First-principles data

Crystal  Space group  System  Theory  Result
InNaAs  C2/m  +1% biaxial strain in the (001) plane  BLYP  density of states within about 0.2 eV of the Fermi level 0.087 states/eV per atom
TiLa<sub>3</sub>O<sub>6</sub>  P-1  -  r²SCAN+U  shear modulus 40 GPa; Young's modulus 108 GPa
SnSrS<sub>2</sub>F(100) surface  P4/nmm  7.8 Å film  DFT-r2SCAN  surface electron affinity 4.17 eV
NiFeHfSi<sub>2</sub>  I-4m2  -  DFT-r2SCAN  density of states within about 0.2 eV of the Fermi level 0.477 states/eV per atom